PBEsol run on Ba4MgTe5 in R-3m, no. 166 finished: unit cell volume (hexagonal axes, 30 atoms) = 1147 Å³